Calculated properties

1. tetragonal Pd6As (space group P4/mmm): r2SCAN convex hull distance ΔE_hull 9 meV per atom, cohesive energy 4.15 eV atom⁻¹, DOS at the Fermi level 0.57 per eV per atom, Sommerfeld parameter γ from the bare DOS at E_F 9.45 mJ/(mol K²), calculated density 10.84 g/cm3
2. orthorhombic PtMo12Ge3 (space group Pmmm): r2SCAN convex hull distance ΔE_hull 4 meV per atom, cohesive energy 5.46 eV atom⁻¹, DOS at the Fermi level 0.45 per eV per atom, Sommerfeld parameter γ from the bare DOS at E_F 17.1 mJ/(mol K²), calculated density 10.72 g/cm3, formation enthalpy with spin-orbit coupling -0.155 eV atom⁻¹